Calculated properties

| Formula | Space group | Functional | Result |
|---|---|---|---|
| tetragonal HfN2Sr | P4/nmm | r²SCAN | mean on site force constant (Sr) 85 N/m; mean on site force constant (Hf) 438 N/m; mean on site force constant (N) 207 N/m |
| cubic ordered In0.875Al0.125Sb | F-43m | r²SCAN+rVV10 | mean on site force constant (In) 114 N/m; mean on site force constant (Al) 113 N/m; mean on site force constant (Sb) 133 N/m |
| BiMg2ScO6 | R3 | r²SCAN | mean on site force constant (Bi) 484 N/m; mean on site force constant (Mg) 163 N/m; mean on site force constant (Sc) 241 N/m; mean on site force constant (O) 190 N/m |
| ThCu2P2 | P-3m1 | r²SCAN | mean on site force constant (Th) 177 N/m; mean on site force constant (Cu) 61 N/m; mean on site force constant (P) 151 N/m |
| rhombohedral AgC2FeO6 | R-3 | r²SCAN+U | mean on site force constant (Ag) 55 N/m; mean on site force constant (Fe) 233 N/m; mean on site force constant (C) 852 N/m; mean on site force constant (O) 389 N/m |
| pyrite-type NiSe2 | Pa-3 | r²SCAN | mean on site force constant (Ni) 93 N/m; mean on site force constant (Se) 138 N/m |
| rhombohedral ordered Cd0.8Zn0.2Te | R3m | r²SCAN+rVV10 | mean on site force constant (Cd) 80 N/m; mean on site force constant (Zn) 65 N/m; mean on site force constant (Te) 108 N/m |
| orthorhombic KP | P2_12_12_1 | r²SCAN+rVV10 | mean on site force constant (K) 35 N/m; mean on site force constant (P) 121 N/m |
| orthorhombic P3SiSn | Pnma | r²SCAN | mean on site force constant (Sn) 87 N/m; mean on site force constant (Si) 208 N/m; mean on site force constant (P) 161 N/m |
| BaGeP2 | I-42d | r²SCAN+rVV10 | mean on site force constant (Ba) 62 N/m; mean on site force constant (Ge) 187 N/m; mean on site force constant (P) 134 N/m |
| Fe8N | I4/mmm | r²SCAN | mean on site force constant (Fe) 185 N/m; mean on site force constant (N) 264 N/m |
| monoclinic S3SbSc | P2_1/m | r²SCAN+rVV10 | mean on site force constant (Sc) 126 N/m; mean on site force constant (Sb) 133 N/m; mean on site force constant (S) 102 N/m |